Calculated properties

crystal; symmetry; method; remark; result
Mg2ZrCu; I4/mmm; r2SCAN+SOC; -; unit cell volume (Z = 4) 306.2 Å³
YPt2In; Fm-3m; SevenNet-0 (machine-learned potential); -; "unit cell volume 316.4 Å³; number of formula units Z 4"
Y5MgZn6; Immm; r2SCAN; -; "unit cell volume 523.0 Å³; number of formula units Z 2"
BiAuO2; P-1; r2SCAN; -; unit cell volume (8 atoms) 151.8 Å³
InGaAsSb; P3m1; PBE; -; "unit cell volume 120.2 Å³; number of atoms in the cell 4"
CaB2S4; Cccm; N12; -; "unit cell volume 485.8 Å³; number of formula units Z 4"
sodium dichromate (Na2Cr2O7); C2; PBE; -; unit cell volume (Z = 2) 531.3 Å³
HfTiNi2Ge2; R3m; r2SCAN+rVV10; -; "unit cell volume (hexagonal axes) 278.8 Å³; number of atoms in the cell 18"
stannite-type Cu2HgGeS4; -; LDA; -; "unit cell volume (Z = 2) 303.1 Å³; volume per atom 18.94 Å³"
lead iron tantalate (Pb2FeTaO6); Pmm2; r2SCAN; not the ground state; unit cell volume (10 atoms) 131.6 Å³
CuWO3; R-3c; r2SCAN; -; "unit cell volume (hexagonal axes, 30 atoms) 319.5 Å³; volume per atom 10.65 Å³"
monoclinic niobium ditelluride; -; PBE+D3(BJ); -; "unit cell volume 450.6 Å³; number of atoms in the cell 18"
Ba3Pt2Bi3; Cmcm; r2SCAN+rVV10; -; unit cell volume (32 atoms) 994.9 Å³
K3Np2PuTe6; C2/m; r2SCAN+rVV10; -; unit cell volume (24 atoms) 879.6 Å³
SiC; P3m1; GFN1-xTB (tight binding); -; "unit cell volume 112.9 Å³; number of formula units Z 5"
Sr2ZnO2Br2; I4/mmm; r2SCAN+rVV10; -; "unit cell volume 273.4 Å³; number of formula units Z 2"
nevskite (bismuth monoselenide); P-3m1; r2SCAN+rVV10; -; "unit cell volume 361.6 Å³; number of formula units Z 6"
TiPd3Au2; Cmmm; PBEsol; -; unit cell volume (Z = 2) 183.8 Å³
W2Au10Zn3Pd; Amm2; r2SCAN; -; unit cell volume (Z = 2) 527.8 Å³
HfGeSeTe3; Cmc21; rev-vdW-DF2; -; "unit cell volume 686.0 Å³; number of atoms in the cell 24"
CsAgHfTe3; P21/m; r2SCAN+rVV10; -; "unit cell volume 404.0 Å³; number of atoms in the cell 12; volume per atom 33.67 Å³"
L12 Ni3Ge; -; r2SCAN+rVV10; -; "unit cell volume 43.64 Å³; number of atoms in the cell 4"
Bi2Se2S; R-3m; r2SCAN+D4; -; unit cell volume (hexagonal axes, Z = 3) 424.8 Å³
ThCr2Si2-type LaCo2Si2; I4/mmm; LDA; -; unit cell volume (10 atoms) 152.4 Å³